DFT results

* CsCuSnF₆ (space group P312): r2SCAN meta-GGA formation energy relative to the convex hull 102 meV/atom, cohesive energy of the solid 3.92 eV atom⁻¹, calculated density 3.96 g cm⁻³, ΔE_f with SOC -2.459 eV atom⁻¹
* CaIn₆Ga (space group P4/mmm), neutral Ga vacancy, 32-atom simulation cell: DFT (PBEsol) electronic density of states near the Fermi level (within about 0.4 eV) 0.469 states/eV per atom
* amorphous Si4O5N2, Ni on Si's site: HSE06 hybrid DFT (remark: this method failed its lab check in oxides; a learned potential made the glass; HSE06 spreads holes too much in silica) σ of ε(0/-1) − E_VBM over sites 0.69 eV, σ of ε(-1/-2) − E_VBM over sites 0.47 eV
* PbTa₂O₆ (space group P4/mmm), uniaxial [001] strain of +2.25%: r2SCAN+rVV10 V/N 14 Å^3/atom